First-principles data

## WPd2 (Immm, No. 71)
TM results
volume of the unit cell: 88.51 Å³
number of formula units Z: 2

## K8Ni2Mo3O16 (C2, No. 5)
r²SCAN+U results
volume of the unit cell (Z = 2): 1119 Å³

## half-Heusler LiMgBi (F-43m, No. 216)
PET-OMat-S (machine-learned potential) results
volume of the unit cell: 320.4 Å³
number of formula units Z: 4
volume per atom: 26.70 Å³

## Y2Si3N4O3 (P-421m)
PBEsol results
volume of the unit cell: 280.6 Å³
number of atoms in the cell: 24